r2SCAN gives La8CoIrAu2 (P2/m) a V_zz(Co) of 13.9 ×10²¹ V/m², a cobalt electric field gradient (EFG) asymmetry parameter of 0.08, an absolute value of eQV_zz/h at the cobalt nucleus of 141 MHz and a frequency of the uppermost Co NQR line of 30.3 MHz.
r2SCAN gives Zr2Sb (C2/m) a V_zz(Sb) of -2.49 ×10²¹ V/m², an antimony electric field gradient (EFG) asymmetry parameter of 0.05, an absolute value of eQV_zz/h at the antimony nucleus of 32.7 MHz and a frequency of the uppermost Sb NQR line of 9.81 MHz.
r2SCAN+U gives K3Ag2CrF9 (P-3m1) a V_zz(Ag) of 0.00 ×10²¹ V/m² and a V_zz(Cr) of -0.03 ×10²¹ V/m².
r2SCAN+U predicts that Mg3Cr3O8 (R-3m) has a V_zz(Cr) of -2.18 ×10²¹ V/m², a chromium electric field gradient (EFG) asymmetry parameter of 0.93, an absolute value of eQV_zz/h at the chromium nucleus of 7.89 MHz and a frequency of the uppermost Cr NQR line of 4.48 MHz.
r2SCAN+rVV10 predicts that C6H16Cl6HfN2S2 (#14) has a V_zz(N) of -3.74 ×10²¹ V/m², a nitrogen electric field gradient (EFG) asymmetry parameter of 0.07, an absolute value of eQV_zz/h at the nitrogen nucleus of 1.85 MHz, a frequency of the uppermost N NQR line of 1.42 MHz, a V_zz(Hf) of -2.51 ×10²¹ V/m² and a hafnium electric field gradient (EFG) asymmetry parameter of 0.75.
r2SCAN predicts that Zn11CaSi (#12) has a V_zz(Ca) of 0.90 ×10²¹ V/m², a calcium electric field gradient (EFG) asymmetry parameter of 0.22, an absolute value of eQV_zz/h at the calcium nucleus of 0.893 MHz, a frequency of the uppermost Ca NQR line of 0.190 MHz, a V_zz(Si) of -1.24 ×10²¹ V/m² and a silicon electric field gradient (EFG) asymmetry parameter of 0.41.
r2SCAN gives LaIr2Sn4 (Pnma) a V_zz(La) of 7.32 ×10²¹ V/m², a lanthanum electric field gradient (EFG) asymmetry parameter of 0.29, an absolute value of eQV_zz/h at the lanthanum nucleus of 36.5 MHz and a frequency of the uppermost La NQR line of 7.75 MHz.
r2SCAN gives MnLiNaSe2 (#156) a V_zz(Na) of -0.023 ×10²¹ V/m², a sodium electric field gradient (EFG) asymmetry parameter of 0.06, an absolute value of eQV_zz/h at the sodium nucleus of 0.059 MHz, a frequency of the uppermost Na NQR line of 0.029 MHz, a V_zz(Li) of 0.113 ×10²¹ V/m² and a lithium electric field gradient (EFG) asymmetry parameter of 0.00.
r2SCAN gives ZnRu3 (#187) a V_zz(Zn) of -5.33 ×10²¹ V/m², a zinc electric field gradient (EFG) asymmetry parameter of 0.00, an absolute value of eQV_zz/h at the zinc nucleus of 15.7 MHz and a frequency of the uppermost Zn NQR line of 4.72 MHz.
r2SCAN predicts that AlSc2Li3S6 (#12) has a V_zz(Sc) of 0.37 ×10²¹ V/m², a scandium electric field gradient (EFG) asymmetry parameter of 0.20, an absolute value of eQV_zz/h at the scandium nucleus of 1.96 MHz, a frequency of the uppermost Sc NQR line of 0.418 MHz, a V_zz(Al) of -0.31 ×10²¹ V/m² and an aluminum electric field gradient (EFG) asymmetry parameter of 0.42.
r2SCAN+rVV10 predicts that Th2TlRb3Se6 (#12) has a V_zz(Tl) of 11.7 ×10²¹ V/m², a thallium electric field gradient (EFG) asymmetry parameter of 0.35, a V_zz(Th) of 14.4 ×10²¹ V/m², a thorium electric field gradient (EFG) asymmetry parameter of 0.55, an absolute value of eQV_zz/h at the thorium nucleus of 1084 MHz and a frequency of the uppermost Th NQR line of 309 MHz.
r2SCAN gives LaRhPF (P4/nmm) a V_zz(P) of -3.25 ×10²¹ V/m², a phosphorus electric field gradient (EFG) asymmetry parameter of 0.00, a V_zz(F) of 1.77 ×10²¹ V/m² and a fluorine electric field gradient (EFG) asymmetry parameter of 0.00.
r2SCAN+rVV10 gives Cu2WSe4 (P-42m) a V_zz(Cu) of 1.70 ×10²¹ V/m², a copper electric field gradient (EFG) asymmetry parameter of 0.82, an absolute value of eQV_zz/h at the copper nucleus of 9.07 MHz, a frequency of the uppermost Cu NQR line of 5.02 MHz, a V_zz(W) of 3.60 ×10²¹ V/m² and a tungsten electric field gradient (EFG) asymmetry parameter of 0.00.
r2SCAN predicts that NpO2(IO3) (Pna21) has a V_zz(I) of -52.8 ×10²¹ V/m², an iodine electric field gradient (EFG) asymmetry parameter of 0.12, an absolute value of eQV_zz/h at the iodine nucleus of 878 MHz and a frequency of the uppermost I NQR line of 263 MHz.
r2SCAN gives Th2Pd2In (P4/mbm) a V_zz(Th) of 3.27 ×10²¹ V/m², a thorium electric field gradient (EFG) asymmetry parameter of 0.49, an absolute value of eQV_zz/h at the thorium nucleus of 246 MHz, a frequency of the uppermost Th NQR line of 70.6 MHz, a V_zz(Pd) of 12.4 ×10²¹ V/m² and a palladium electric field gradient (EFG) asymmetry parameter of 0.33.
r2SCAN gives Zn3Ni4Nb2 (#164) a V_zz(Nb) of 1.96 ×10²¹ V/m², a niobium electric field gradient (EFG) asymmetry parameter of 0.00, an absolute value of eQV_zz/h at the niobium nucleus of 15.2 MHz and a frequency of the uppermost Nb NQR line of 2.53 MHz.
r2SCAN predicts that Rb2Mg(H2P2O7)2·2H2O (#2) has a V_zz(Rb) of -3.51 ×10²¹ V/m², a rubidium electric field gradient (EFG) asymmetry parameter of 0.46, an absolute value of eQV_zz/h at the rubidium nucleus of 11.3 MHz, a frequency of the uppermost Rb NQR line of 5.86 MHz, a V_zz(Mg) of -0.31 ×10²¹ V/m² and a magnesium electric field gradient (EFG) asymmetry parameter of 0.84.
r2SCAN predicts that RuNi3Ge2 (#26) has a V_zz(Ru) of -1.98 ×10²¹ V/m², a ruthenium electric field gradient (EFG) asymmetry parameter of 0.93, an absolute value of eQV_zz/h at the ruthenium nucleus of 22.0 MHz and a frequency of the uppermost Ru NQR line of 5.88 MHz.
r2SCAN gives BaPd2Au (R-3m) a V_zz(Ba) of -11.0 ×10²¹ V/m², a barium electric field gradient (EFG) asymmetry parameter of 0.00, an absolute value of eQV_zz/h at the barium nucleus of 62.7 MHz, a frequency of the uppermost Ba NQR line of 31.3 MHz, a V_zz(Pd) of 13.0 ×10²¹ V/m² and a palladium electric field gradient (EFG) asymmetry parameter of 0.00.
r2SCAN predicts that Ga2Pu (#191) has a V_zz(Ga) of 3.04 ×10²¹ V/m², a gallium electric field gradient (EFG) asymmetry parameter of 0.00, an absolute value of eQV_zz/h at the gallium nucleus of 12.5 MHz and a frequency of the uppermost Ga NQR line of 6.27 MHz.
r2SCAN predicts that La2ScHfPt2 (Ibam) has a V_zz(Sc) of 2.28 ×10²¹ V/m² and a scandium electric field gradient (EFG) asymmetry parameter of 0.36.
r2SCAN+rVV10 gives Pb2BiInS5 (Cmc21) a V_zz(Bi) of 5.62 ×10²¹ V/m², a bismuth electric field gradient (EFG) asymmetry parameter of 0.85, an absolute value of eQV_zz/h at the bismuth nucleus of 57.3 MHz, a frequency of the uppermost Bi NQR line of 8.96 MHz, a V_zz(In) of 8.70 ×10²¹ V/m² and an indium electric field gradient (EFG) asymmetry parameter of 0.88.
r2SCAN gives Ca2Mg2As2O (I4/mmm) a V_zz(Ca) of -0.64 ×10²¹ V/m², a calcium electric field gradient (EFG) asymmetry parameter of 0.00, an absolute value of eQV_zz/h at the calcium nucleus of 0.631 MHz, a frequency of the uppermost Ca NQR line of 0.135 MHz, a V_zz(Mg) of -1.81 ×10²¹ V/m² and a magnesium electric field gradient (EFG) asymmetry parameter of 0.11.
r2SCAN gives Sn2PtRh (#26) a V_zz(Rh) of -5.99 ×10²¹ V/m² and a rhodium electric field gradient (EFG) asymmetry parameter of 0.66.
r2SCAN predicts that EuHCl (#129) has a V_zz(Eu) of 1.69 ×10²¹ V/m², a europium electric field gradient (EFG) asymmetry parameter of 0.00, an absolute value of eQV_zz/h at the europium nucleus of 36.8 MHz, a frequency of the uppermost Eu NQR line of 11.1 MHz, a V_zz(H) of 0.015 ×10²¹ V/m² and a hydrogen electric field gradient (EFG) asymmetry parameter of 0.00.
r2SCAN predicts that In2Rh3Zr2 (#166) has a V_zz(Zr) of 10.9 ×10²¹ V/m², a zirconium electric field gradient (EFG) asymmetry parameter of 0.00, an absolute value of eQV_zz/h at the zirconium nucleus of 46.5 MHz, a frequency of the uppermost Zr NQR line of 13.9 MHz, a V_zz(In) of -9.28 ×10²¹ V/m² and an indium electric field gradient (EFG) asymmetry parameter of 0.00.
r2SCAN predicts that InV2C (#166) has a V_zz(V) of 0.73 ×10²¹ V/m², a vanadium electric field gradient (EFG) asymmetry parameter of 0.29, an absolute value of eQV_zz/h at the vanadium nucleus of 0.918 MHz, a frequency of the uppermost V NQR line of 0.195 MHz, a V_zz(In) of -21.9 ×10²¹ V/m² and an indium electric field gradient (EFG) asymmetry parameter of 0.09.
r2SCAN+rVV10 predicts that Bi2AlBaLi (#119) has a V_zz(Li) of -0.025 ×10²¹ V/m², a lithium electric field gradient (EFG) asymmetry parameter of 0.00, an absolute value of eQV_zz/h at the lithium nucleus of 0.024 MHz, a frequency of the uppermost Li NQR line of 0.012 MHz, a V_zz(Ba) of 0.47 ×10²¹ V/m² and a barium electric field gradient (EFG) asymmetry parameter of 0.00.
r2SCAN gives AmBaO3 (#15) a V_zz(Ba) of -6.29 ×10²¹ V/m², a barium electric field gradient (EFG) asymmetry parameter of 0.94, an absolute value of eQV_zz/h at the barium nucleus of 35.9 MHz and a frequency of the uppermost Ba NQR line of 20.4 MHz.
r2SCAN predicts that RhScLaSi2 (#119) has a V_zz(La) of 0.20 ×10²¹ V/m², a lanthanum electric field gradient (EFG) asymmetry parameter of 0.00, an absolute value of eQV_zz/h at the lanthanum nucleus of 1.01 MHz, a frequency of the uppermost La NQR line of 0.217 MHz, a V_zz(Sc) of 1.32 ×10²¹ V/m² and a scandium electric field gradient (EFG) asymmetry parameter of 0.00.
r2SCAN predicts that Ti2Ni9Al (P4/mmm) has a V_zz(Ti) of 0.23 ×10²¹ V/m², a titanium electric field gradient (EFG) asymmetry parameter of 0.00, an absolute value of eQV_zz/h at the titanium nucleus of 1.37 MHz, a frequency of the uppermost Ti NQR line of 0.293 MHz, a V_zz(Al) of -0.04 ×10²¹ V/m² and an aluminum electric field gradient (EFG) asymmetry parameter of 0.00.
r2SCAN gives GaCo3Mo2 (#194) a V_zz(Mo) of -3.43 ×10²¹ V/m², a molybdenum electric field gradient (EFG) asymmetry parameter of 0.00, an absolute value of eQV_zz/h at the molybdenum nucleus of 1.82 MHz, a frequency of the uppermost Mo NQR line of 0.547 MHz, a V_zz(Co) of -2.25 ×10²¹ V/m² and a cobalt electric field gradient (EFG) asymmetry parameter of 0.73.